Computed values

r²SCAN+U run on triclinic CoO24P6Sb2V3 (P1, #1) finished: energy separation between the spin-up and spin-down valence band maxima = 1.01 eV, spin splitting between the conduction band edges = 1.02 eV
r²SCAN+rVV10 run on monoclinic Ca2Na3NbSe6 (C2/m, #12) finished: Vzz(Ca) = 0.171 ×10²¹ V/m², asymmetry parameter of the electric field gradient at Ca = 0.00, magnitude of the Ca quadrupole coupling constant = 0.169 MHz, Ca NQR frequency ν_NQR (highest line) = 0.036 MHz, Vzz(Nb) = -2.01 ×10²¹ V/m², asymmetry parameter of the electric field gradient at Nb = 0.47
r²SCAN+D3(BJ)-ATM run on trigonal Cd2HgS6Zn3 (P3m1, #156), As_S (next to 1 Hg and 3 Zn), 1 out of 18 (remark: doubtful: it includes the strain energy of another functional's geometry) finished: substitution energy E_sub = 2.30 eV
DFT-r2SCAN run on monoclinic Ca2Ge3InIr2 (Cm, #8) finished: unscreened intraband plasma energy = 4.12 eV, lowest bare plasma energy over all polarisations = 3.25 eV, energy of the lowest plasmon mode = 15.97 eV, plasmonic figure of merit −ε′/ε″ at 633 nm = 0.05, solar absorptivity of the opaque material = 46 %, visible light transmittance of a 10 nm film = 34 %
DFT-r2SCAN run on trigonal RuV2 (P-3m1, #164) finished: room-temperature resistivity = 12.9 μΩ cm
DFT-r2SCAN run on triclinic NaO9P3Sr (P-1, #2) finished: Fröhlich polaron constant α of conduction electrons = 2.74, polaron binding energy for electrons = 170 meV, polaron mass for electrons = 0.90 m₀, dimensionless Fröhlich hole–phonon coupling constant = 9.58, average LO phonon energy = 60 meV
DFT-r2SCAN run on monoclinic BaIn2Pt2 (C2/c, #15) finished: minimum platinum–indium bond distance d_min = 2.67 angstrom, minimum barium–platinum bond distance d_min = 3.38 angstrom
HISS run on tetragonal AlGe2Sb (I-42d, #122), +1.6% (001) biaxial strain finished: average volume per atom = 26.5 Å3/atom
DFT-r2SCAN run on orthorhombic Al2O5Ra2 (Ima2, #46) finished: splitting of the top two valence bands = 0.00 eV
DFT-r2SCAN run on tetragonal BaPtSi3 (I4mm, #107) finished: unscreened intraband plasma energy = 4.66 eV, lowest bare plasma energy over all polarisations = 3.76 eV, energy of the lowest plasmon mode = 14.45 eV, plasmonic figure of merit −ε′/ε″ at 633 nm = 0.06, solar absorptivity of the opaque material = 43 %, visible light transmittance of a 10 nm film = 36 %
DFT (LDA) run on Al2Cu (Pmmm) finished: D(E) averaged from about 0.2 eV below to about 0.2 eV above EF = 0.302 states/eV per atom
DFT-r2SCAN run on SrPdIn2 (Cmcm) finished: plasma frequency = 4.29 eV, Fermi-surface rms average of vF = 6.47 ×10⁵ m/s, ρ·λ = 18.6 ×10⁻¹⁶ Ω m², plasma frequency along the direction where it is lowest = 3.85 eV, Drude plasma energy (maximum over directions) = 4.75 eV, ρ × λ (best axis) = 15.8 ×10⁻¹⁶ Ω m²
DD-RSH-CAM with spin-orbit coupling run on orthorhombic perovskite LaO3Y finished: theoretical bandgap = 7.60 eV
vdW-DF2 run on tetragonal AlCaMgZn2 (I-4m2, #119), Mg_i^0, 25-atom simulation cell finished: D(E) averaged from about 0.4 eV below to about 0.4 eV above EF = 0.442 states/eV per atom
r²SCAN+D3(BJ) run on monoclinic O2P (C2, #5) finished: ρ = 2.203 g/cm3, avg. NN distance rNN = 1.573 angstrom, cell parameter a = 10.62 angstrom, b-axis length = 4.211 angstrom, lattice constant c = 9.587 angstrom, angle between the a and c axes of the conventional cell = 117.6 deg; vs observed: O2P (orthorhombic): density 2.539 g/cm³ (293 K)
DFT (LDA) run on monoclinic AgAuLa2O6 (Pm, #6) finished: mixing enthalpy with respect to Ama2 LaAuO3 and Ama2 LaAgO3 = -2.648 meV atom⁻¹